Computed values

We ran MACE-MPA-0 (machine-learned potential) on rhombohedral Zr4WC5 (R-3m) and found that its cell volume (hexagonal axes) is 376.8 Å³, its number of atoms in the cell is 30 and its volume per atom is 12.56 Å³. When RbCrS2O8 (P-3) is calculated with r²SCAN, the cell volume V (12 atoms) is 165.9 Å³. When orthorhombic BaCaCdAs2 (Cmc21) is calculated with HSE, the volume of the unit cell (20 atoms) is 570.8 Å³. We ran PET-OMat-S (machine-learned potential) on monoclinic HfTa3Si4 (Pm) and found that its cell volume is 126.2 Å³, its number of atoms in the cell is 8 and its volume per atom is 15.78 Å³. When tetragonal HfMg (P4/nmm) is calculated with optPBE-vdW, the cell volume is 90.45 Å³ and the number of formula units Z is 2. When tetragonal CdZrNi2 (P4/mmm) is calculated with TPSS, the cell volume (Z = 1) is 62.61 Å³. When orthorhombic Hf5Pt2In4 (Pnma) is calculated with r²SCAN, the conventional cell volume (44 atoms) is 898.5 Å³ and the volume per atom is 20.42 Å³. We ran r²SCAN on BaPdPt2 (Cm) and found that its cell volume V is 486.0 Å³ and its number of formula units Z is 6. When hexagonal LiRhAs (P63/mmc) is calculated with r²SCAN, the unit cell volume is 84.66 Å³ and the number of formula units Z is 2. We ran r2SCAN+rVV10 on monoclinic PbGa2NpCl8 (P2/m) and found that its unit-cell volume (Z = 1) is 367.1 Å³. We ran PET-OMAD-S (machine-learned potential) on tetragonal CaNi2As2 (I4/mmm) and found that its unit cell volume is 160.7 Å³, its number of atoms in the cell is 10 and its volume per atom is 16.07 Å³. When cubic Au2HfAl (Fm-3m) is calculated with HSEsol, the conventional cell volume is 278.6 Å³ and the number of formula units Z is 4. When imiterite (Ag2HgS2) (P21/c) is calculated with GGA-PBE, the unit cell volume is 213.1 Å³ and the number of atoms in the cell is 10. We ran SCAN+rVV10 on Sb2SnSe5 (P1) and found that its volume of the unit cell (8 atoms) is 265.6 Å³ and its volume per atom is 33.20 Å³. When tetragonal CoGa3 (P42/mnm) is calculated with B3LYP, the unit-cell volume (Z = 4) is 257.4 Å³. We ran SCAN on RaBi2O6 (P-31m) and found that its unit cell volume is 163.0 Å³ and its number of formula units Z is 1. We ran PET-OMAD-S (machine-learned potential) on orthorhombic PtAlO4 (Pmmm) and found that its unit-cell volume is 119.9 Å³ and its number of atoms in the cell is 12. When tetragonal LaPbAlTiO6 (P4/nmm) is calculated with r²SCAN, the unit cell volume is 231.4 Å³ and the number of formula units Z is 2. When CdI2-type titanium(IV) telluride is calculated with rev-vdW-DF2, the conventional cell volume (Z = 1) is 79.46 Å³ and the volume per atom is 26.49 Å³. When hexagonal W4AuGeC2 (P-6m2) is calculated with LDA, the cell volume (8 atoms) is 106.2 Å³ and the volume per atom is 13.28 Å³. When orthorhombic Ba3In2N4 (Pnna) is calculated with HSE, the unit cell volume (36 atoms) is 734.4 Å³. We ran GGA-PBEsol on monoclinic W2Si3 (C2/m) and found that its unit cell volume (Z = 4) is 302.2 Å³ and its volume per atom is 15.11 Å³. When tetragonal Cs2MgI4 (I4/mmm) is calculated with PET-OMAD-S (machine-learned potential), the unit cell volume (Z = 2) is 622.0 Å³ and the volume per atom is 44.43 Å³. We ran r²SCAN on rhombohedral Ac2ScAlO6 (R-3) and found that its cell volume V (hexagonal axes) is 377.4 Å³ and its number of formula units Z is 3. We ran LDA on tetragonal lanthanum orthotantalate (P-4m2) and found that its unit cell volume is 71.96 Å³ and its number of atoms in the cell is 6. We ran r2SCAN+rVV10 on orthorhombic LaVSb3 (Pbcm) and found that its unit cell volume is 517.4 Å³, its number of formula units Z is 4 and its volume per atom is 25.87 Å³. We ran SevenNet-l3i5 (machine-learned potential) on rhombohedral FeCoSi4 (R-3m) and found that its unit cell volume (hexagonal axes) is 232.0 Å³ and its number of atoms in the cell is 18. We ran r²SCAN on rhombohedral Mg3Ag12Cd3Al2 (R-3m) and found that its volume of the conventional unit cell (hexagonal axes) is 1057 Å³, its number of formula units Z is 3 and its volume per atom is 17.61 Å³. When orthorhombic Cr3Ni5 (Cmmm) is calculated with PET-OMat-S (machine-learned potential), the unit-cell volume (16 atoms) is 178.8 Å³. When ZrOTe (P4/nmm) is calculated with PET-MAD-S 1.6 (machine-learned potential), the unit-cell volume is 122.8 Å³, the number of atoms in the cell is 6 and the volume per atom is 20.46 Å³. We ran GFN1-xTB (tight binding) on monoclinic MoW3S2Se6 (Pm) and found that its cell volume V is 221.9 Å³ and its number of formula units Z is 1. When orthorhombic Ba2Pd3 (Cmce) is calculated with r²SCAN, the cell volume (Z = 4) is 509.2 Å³.